First-principles data

Compound & Space group & Functional & Unit cell volume (Z = 2) [Å³] & Volume per atom [Å³] \\
\hline
orthorhombic Ba₆Rh₂Se & Pnnm, orthorhombic & r2SCAN meta-GGA & 790.0 & 43.89 \\